AgCuCdSnSe₄ in #82 was studied in HSE06 + spin-orbit coupling, where its smallest principal electron effective mass equals 0.084 m_e, its m_e* (heaviest direction) equals 0.11 m_e, its electron density-of-states effective mass equals 0.081 m_e, its N_c at 300 K equals 5.8e+17 cm⁻³, its effective mass of a hole (m*_h) equals 0.63 m_e and its minimum hole effective mass over all directions equals 0.57 m_e.